Computed values

[r2SCAN meta-GGA] tetragonal PtNiSc₄ (I422, #97): unit cell volume (Z = 2) = 238.1 Å³
[r2SCAN meta-GGA] Zr4AgC2Bi (P-6m2): cell volume (Z = 1) = 144.8 Å³
[r2SCAN meta-GGA] monoclinic Ni₄Sb (C2/m, #12): unit-cell volume (20 atoms) = 242.6 Å³
[r2SCAN meta-GGA] orthorhombic Rh₂Fe₆N (Cmmm, #65): volume of the unit cell = 220.1 Å³, number of formula units Z = 2, volume per atom = 12.23 Å³
[r2SCAN meta-GGA] Mg2AgZn (Pmmm): volume of the conventional unit cell = 70.72 Å³, number of atoms in the cell = 4, volume per atom = 17.68 Å³
[DFT (PBEsol)] CuInTe2 (P3m1): conventional cell volume = 118.3 Å³, number of atoms in the cell = 4, volume per atom = 29.59 Å³
[PBEsol+D3] EuGe2-type BaSi₂: unit cell volume (Z = 1) = 72.37 Å³, volume per atom = 24.12 Å³
[PET-OMat-S (machine-learned potential)] Ba3PtPd4Au4 (P2): unit cell volume (Z = 2) = 533.5 Å³
[EAM (force field)] tetragonal PdTa₂ (P4/nmm, #129): unit cell volume (Z = 2) = 104.6 Å³
[DFT (PBE)] LiNbO3-type SnMnO₃ (remark: not the ground state): unit cell volume (hexagonal axes) = 366.8 Å³, number of formula units Z = 6
[r2SCAN meta-GGA] orthorhombic Sn₂LiN₃ (Cmc2₁, #36): unit cell volume = 338.2 Å³, number of atoms in the cell = 24, volume per atom = 14.09 Å³
[HSE06 hybrid DFT] pyrochlore Mn₂Y₂O₇: volume of the unit cell (88 atoms) = 961.0 Å³